{"formula": "ML MoS2/Ti3C2Cl2 interface", "xc": "r²SCAN+rVV10", "rigid work of separation [J/m²]": 0.306, "interface distance d [Å]": 3.19, "WF of the contact [eV]": 4.54, "vacuum level shift on adding the 2D layer [eV]": 0.180}